Ba$_2$Pd$_3$Ga$_4$Sn (space group P$\bar{4}$m2) was studied in r²SCAN, where its spectral width of the hyperbolic regime equals 0.00 eV and its average imaginary part of the interband relative permittivity (800–2500 nm) equals 39.
BeZn$_3$S$_4$ (space group I$\bar{4}$2m) was studied in HSE06, where its calculated E$_g$ equals 4.00 eV.
Within r²SCAN, Th$_4$Pt$_3$Au (space group Imm2) is found to have a spectral width of the hyperbolic regime of 0.00 eV and an average imaginary part of the interband relative permittivity (800–2500 nm) of 37.
AgBrF3 (space group P1) was studied in r²SCAN+rVV10 shifted to the HSE06 gap, where its n(0) equals 2.34, its optical dielectric constant equals 5.48, its birefringence in the long-wavelength limit equals 1.344, its 589 nm birefringence equals 0.944 and its direct absorption onset at α = 1 μm⁻¹ equals 1.82 eV.
La$_2$RhAuC (space group P4/mmm) was studied in r²SCAN, where its mean Bader basin volume V$_{Bader}$ of La equals 21.9 Å³, its mean Bader basin volume V$_{Bader}$ of Rh equals 23.1 Å³, its mean Bader basin volume V$_{Bader}$ of Au equals 31.7 Å³ and its mean Bader basin volume V$_{Bader}$ of C equals 12.5 Å³.
K$_2$NaNpBr$_8$ (space group P2/m) was studied in r²SCAN+rVV10, where its energy separation to the next valence band of the same spin equals 0.00 eV.
Within r²SCAN, GaAl(BO$_3$)$_2$ (space group R$\bar{3}$) is found to have an optical dielectric constant of 3.25, an ionic permittivity of 5.76, a n of 1.80, a birefringence of 0.084, a normal-incidence reflectivity from ε$_∞$ of 0.082 and an optical polarizability of 8.42 Å³ per formula unit.
Within r²SCAN, Fe$_7$Ga$_{12}$ (space group P$\bar{1}$) is found to have a net magnetization of 0.66 T and a degree of spin polarisation at the Fermi energy of -41 %.
V$_2$WFe (space group Pmma) was studied in r²SCAN, where its magnetic moment per atom equals 0.16 μB per atom.
Within r²SCAN, La$_2$Au$_3$Al$_4$Si (space group P$\bar{4}$m2) is found to have a reflectance at 450 nm of 54 %, a reflectance at 550 nm of 53 %, a reflectance at 633 nm of 51 % and a reflectance at 650 nm of 51 %.
Within HSE06 + SOC, electrons in ScGaO$_3$ (space group P6$_3$cm) is found to have a Seebeck coefficient (1e+18 cm⁻³ doping, 300 K) of -385 μV K⁻¹, a Seebeck coefficient (1e+19 cm⁻³ doping, 300 K) of -193 μV K⁻¹ and a Seebeck coefficient (1e+20 cm⁻³ doping, 300 K) of -58 μV K⁻¹.
Rh$_3$PtGe$_4$ (space group Pm) was studied in r²SCAN, where its bare intraband plasma frequency ħω_p equals 3.64 eV, its minimum Drude plasma frequency over polarization directions equals 1.85 eV, its energy of the lowest plasmon mode equals 19.69 eV, its solar absorptivity of the opaque material equals 51 %, its T$_{lum}$ (film thickness 10 nm) equals 20 % and its spectral width of the hyperbolic regime equals 0.22 eV.
Within r²SCAN+U, Ca$_2$PtPuO$_6$ (space group C2/m) is found to have a V$_{zz}$ at the Ca nucleus of -4.30 ×10²¹ V/m², an asymmetry parameter of the electric field gradient at Ca of 0.48, a size of the Ca NMR quadrupolar coupling C$_Q$ of 4.24 MHz and a highest nuclear quadrupole resonance frequency of calcium of 0.887 MHz.
Within PBEsol, CaMo$_2$C$_3$ (space group P6$_3$/mmc) is found to have an enthalpy of formation of 0.15 eV atom⁻¹.
A vacant arsenic site in zinc pyroarsenate (space group C2/c) (8f site at (0.1, 0.0, 0.31), most favorable growth conditions for the defect) was studied in r²SCAN with HSE06 band edges, where its energy of formation for net charge +3 with the electron chemical potential at the VBM equals 2.61 eV, its energy of formation for net charge +2 with the electron chemical potential at the VBM equals 3.14 eV, its energy of formation for net charge +1 with the electron chemical potential at the VBM equals 4.62 eV, its energy of formation for net charge 0 with the electron chemical potential at the VBM equals 6.57 eV, its energy of formation for net charge -1 with the electron chemical potential at the VBM equals 8.12 eV and its energy of formation for net charge -2 with the electron chemical potential at the VBM equals 11.11 eV.
Within LDA, YGe3 (space group Cmcm) is found to have an electronic density of states near the Fermi level (within about 0.2 eV) of 0.315 states/eV per atom.
amorphous (ZrO$_2$)$_{0.561}$(Sc$_2$O$_3$)$_{0.134}$(HfO$_2$)$_{0.22}$(Al$_2$O$_3$)$_{0.085}$ was studied in r²SCAN+rVV10 (remark: a learned potential made the glass; this method failed its lab check; its conductivities tend to be low), where its κ at 300 K in the Allen-Feldman model equals 0.986 W/(m·K) and its thermal diffusivity (300 K) equals 0.391 mm²/s.
Within r²SCAN + SOC, BaLaAgTeS$_2$ (space group Cmcm) is found to have an electrical conductivity per relaxation time σ/τ of the undoped material at 900 K of 0.00089 ×10¹⁸ per Ω m s.
Within r²SCAN, V$_4$Ru$_6$ZnIn (space group I4/mmm) is found to have an electronic density of states near the Fermi level (within about 0.4 eV) of 0.796 states/eV per atom and an excess enthalpy over a mechanical mixture of P4/mmm V$_2$Ru$_3$Zn and P4/mmm V$_2$Ru$_3$In of 2.579 meV/atom.
Cs$_3$Co$_2$F$_9$ (space group C2/c) was studied in r²SCAN+U, where its c$_v$ at 298 K equals 0.449 kJ/(kg K).
A neutral vacant lead site in Pb$_2$HgS$_2$I$_2$ (space group C2/m) (35 atoms/cell) was studied in TASK, where its calculated width of the largest electronic gap close to E$_F$ equals 2.857 eV and its calculated occupied-unoccupied gap equals 0.000 eV.
Within r²SCAN, Ti$_2$Pd$_3$Ag (space group P4/mmm) is found to have a plasma energy of 3.92 eV, an rms electron group velocity at E$_F$ of 3.22 ×10⁵ m/s, a ρ·λ of 11.5 ×10⁻¹⁶ Ω m², a lowest Drude plasma frequency of 3.52 eV, a maximum plasma energy ħω_p of 4.10 eV and a resistivity–mean free path product along the best axis of 10.6 ×10⁻¹⁶ Ω m².
Yttrium incorporated on the cerium sublattice in ceria (cerium dioxide) (space group Fm$\bar{3}$m) (at the defect's most favorable μ limit) was studied in r²SCAN with HSE06 band edges (remark: further charges may be stable), where its defect formation energy at mid-gap equals 0.40 eV.
Within MS-B86bl, TiMo3As8 (space group Pm) (remark: doubtful: it includes the strain energy of another functional's geometry) is found to have an enthalpy of formation of -0.25 eV atom⁻¹.
Within r²SCAN with HSE06 band edges, a beryllium antisite on the aluminum site in BeAl$_2$SiN$_4$ (space group I$\bar{4}$2m) (remark: further charges may be stable) is found to have a full width at half maximum of the emission band at 300 K for electron capture at charge 0 of 0.73 eV.
Pt$_3$Zn$_3$Ga (space group R$\bar{3}$m) was studied in r²SCAN, where its V$_{zz}$ at the Zn nucleus equals 7.48 ×10²¹ V/m², its asymmetry parameter of the electric field gradient at Zn equals 0.19, its size of the Zn NMR quadrupolar coupling C$_Q$ equals 22.1 MHz, its highest nuclear quadrupole resonance frequency of zinc equals 6.57 MHz, its V$_{zz}$ at the Ga nucleus equals 8.37 ×10²¹ V/m² and its asymmetry parameter of the electric field gradient at Ga equals 0.00.
Within r²SCAN+rVV10, LiCaAcSe$_3$ (space group P2$_1$/m) is found to have an electron band mass of 0.51 m_e.
Within r²SCAN, Eu2Co12P7 (space group P-6) is found to have an enthalpy of formation of -0.63 eV atom⁻¹.
Within r²SCAN+U, Ni3O2(BO3) (space group Pbam) is found to have a ρλ figure of merit along the worst transport axis of 201 ×10⁻¹⁶ Ω m² and a transport spin polarization of 100 %.
the (100) Ag$_2$CuSnTe$_4$ surface (space group I$\bar{4}$2m) (film thickness 9.2 Å) was studied in HISS, where its calculated E$_g$ equals 0.00 eV.
Within r²SCAN, ZrCuSi$_2$ (space group I4/mmm) is found to have an imaginary dielectric function ε$_2$ (interband only) at 0.5 eV of 40, an imaginary dielectric function ε$_2$ (interband only) at 0.75 eV of 24, an imaginary dielectric function ε$_2$ (interband only) at 1 eV of 25, an imaginary dielectric function ε$_2$ (interband only) at 1.25 eV of 27, an imaginary dielectric function ε$_2$ (interband only) at 1.5 eV of 31 and an imaginary dielectric function ε$_2$ (interband only) at 2 eV of 23.
Within r²SCAN + SOC, KInBrCl (space group P4mm) is found to have a hole-band spin splitting of 4 meV, a valence-band spin-splitting strength α$_v$ of 0.31 eV Å, a conduction band spin-splitting energy of 14 meV and a conduction-band spin-splitting coefficient α of 0.47 eV Å.